First-principles data

Within r2SCAN, Rh2Pt3Cu3 (Immm) is found to have a DOS(EF) (with SOC) of 0.71 per eV per atom and an E_coh (SOC) of 4.77 eV/atom.

Pt4Zn3Al (I4/mmm) was studied in r2SCAN, where its DOS(EF) (with SOC) equals 0.19 per eV per atom and its E_coh (SOC) equals 4.30 eV/atom.

Within r2SCAN, ScCoIrSi2 (I-4m2) is found to have a DOS(EF) (with SOC) of 0.42 per eV per atom and an E_coh (SOC) of 5.75 eV/atom.

Within r2SCAN, Mg4Ir2InGe (P-6m2) is found to have a DOS(EF) (with SOC) of 0.54 per eV per atom.

Within r2SCAN+rVV10, Ag8AuTe6 (R-3) is found to have a DOS(EF) (with SOC) of 0.37 per eV per atom.

Within r2SCAN+rVV10, Ta2P3Se8 (Pbam) is found to have a DOS(EF) (with SOC) of 0.29 per eV per atom.

Y7BiP5 (Cmcm) was studied in r2SCAN+rVV10, where its DOS(EF) (with SOC) equals 0.29 per eV per atom.

U4FeGa12 (Im-3m) was studied in r2SCAN, where its DOS(EF) (with SOC) equals 0.46 per eV per atom.

Hf4C3S (R-3m) was studied in r2SCAN, where its DOS(EF) (with SOC) equals 0.23 per eV per atom and its E_coh (SOC) equals 7.47 eV/atom.

Within r2SCAN, BaMg2PtZn (I4mm) is found to have a DOS(EF) (with SOC) of 0.52 per eV per atom.

Ca3LaAu2 (Pmc21) was studied in r2SCAN, where its DOS(EF) (with SOC) equals 0.58 per eV per atom.